Within PBEsol+DMFT, TaCr2N in Cmmm is found to have a Sommerfeld coefficient γ of 9.276 mJ/(mol K²). Within PBEsol+DMFT, ScTa4Fe5 in P4/mmm is found to have a Sommerfeld coefficient γ of 57.84 mJ/(mol K²). FeNiP in P-62m was studied in PBEsol+DMFT, where its Sommerfeld coefficient γ equals 26.748 mJ/(mol K²). AlB2-type NbB2 in P6/mmm was studied in PBEsol+DMFT, where its Sommerfeld coefficient γ equals 2.721 mJ/(mol K²). In the lab, it shows a Sommerfeld coefficient of 2.361 mJ/(mol K²).